DFT results

CaSbTe3 (space group R-3, #148) | LDA | cell volume V (hexagonal axes, Z = 6): 1003 Å³